Within r2SCAN+U, Ba2 Ni1 O6 Po1 (space group C2/m) is found to have a maximum spin moment within an atomic sphere of 1.65 μB.
Rb3NiO3 (space group Cmcm) was studied in r2SCAN+U, where its maximum spin moment within an atomic sphere equals 1.72 μB.
Ag1 Cl4 Tc1 (space group P-1) was studied in r2SCAN+rVV10, where its maximum spin moment within an atomic sphere equals 0.85 μB.
VWCoIr (space group Pmmm) was studied in r2SCAN, where its maximum spin moment within an atomic sphere equals 1.00 μB.
MnNi3Al2 (space group P-3m1) was studied in r2SCAN, where its maximum spin moment within an atomic sphere equals 3.61 μB.
Within r2SCAN+U, RaMn(PO4)2 (space group C2/m) is found to have a maximum spin moment within an atomic sphere of 2.55 μB.
Ag2 Mn1 P2 S6 (space group C2/c) was studied in r2SCAN+rVV10, where its maximum spin moment within an atomic sphere equals 4.33 μB.
Cr1 Li2 S6 Ti2 (space group C2/m) was studied in r2SCAN, where its maximum spin moment within an atomic sphere equals 2.70 μB.
Within r2SCAN, Ga2 Nb1 Zr2 (space group P4/mbm) is found to have a maximum spin moment within an atomic sphere of 0.67 μB.
Within r2SCAN, Nb1 Se4 V2 (space group C2/m) is found to have a maximum spin moment within an atomic sphere of 1.98 μB.
Br6 Rb1 Tc1 Tl1 (space group C2/c) was studied in r2SCAN+rVV10, where its maximum spin moment within an atomic sphere equals 2.15 μB.
Within r2SCAN+U, Mo1 O5 U1 (space group Pcca) is found to have a maximum spin moment within an atomic sphere of 0.90 μB and an E(best non-AM order) − E(best AM order) of -4.6 meV per magnetic atom.
Within r2SCAN+U+rVV10, Cl4 Fe1 K1 Li1 (space group P2_1) is found to have a maximum spin moment within an atomic sphere of 3.56 μB, an avg. spin splitting (VBM − 1 eV to VBM) of 0.022 eV, an average spin splitting within 1 eV above the conduction band minimum of 0.012 eV and an E(best non-AM order) − E(best AM order) of 0.2 meV per magnetic atom.
Mg3 O4 V1 (space group Pm-3m) was studied in r2SCAN+U, where its maximum spin moment within an atomic sphere equals 2.19 μB.
Ba3 Na1 O6 Os1 (space group R-3c) was studied in r2SCAN, where its maximum spin moment within an atomic sphere equals 1.36 μB, its avg. spin splitting (VBM − 1 eV to VBM) equals 0.004 eV, its average spin splitting within 1 eV above the conduction band minimum equals 0.006 eV and its E(best non-AM order) − E(best AM order) equals 6.9 meV per magnetic atom.
Hf1 Mn1 O8 Sb2 (space group Cmmm) was studied in r2SCAN+U, where its maximum spin moment within an atomic sphere equals 4.22 μB.
Within r2SCAN+U, Co1 F7 Na2 Zn1 (space group Imma) is found to have a maximum spin moment within an atomic sphere of 3.16 μB and an E(best non-AM order) − E(best AM order) of -0.8 meV per magnetic atom.
Ag1 Ba7 O2 Sb2 (space group I4/mmm) was studied in r2SCAN+rVV10, where its maximum spin moment within an atomic sphere equals 0.32 μB.
Within r2SCAN+U, Cr1 O3 V1 (space group P1) is found to have a maximum spin moment within an atomic sphere of 2.40 μB.
CaCuSiO4·H2O (space group P21/c) was studied in r2SCAN+U, where its maximum spin moment within an atomic sphere equals 0.70 μB and its E(best non-AM order) − E(best AM order) equals -1.2 meV per magnetic atom.
Within r2SCAN+U, Cu1 Mn1 O4 V1 (space group Cmcm) is found to have a maximum spin moment within an atomic sphere of 4.21 μB and an E(best non-AM order) − E(best AM order) of -2.4 meV per magnetic atom.
Cr6 Ge6 Sr1 (space group Amm2) was studied in r2SCAN, where its maximum spin moment within an atomic sphere equals 3.08 μB.
Gd1 O4 Ta1 (space group P2/c) was studied in r2SCAN, where its maximum spin moment within an atomic sphere equals 6.87 μB.
Cr1 I6 Na1 Rb2 (space group C2/m) was studied in r2SCAN+U+rVV10, where its maximum spin moment within an atomic sphere equals 3.22 μB.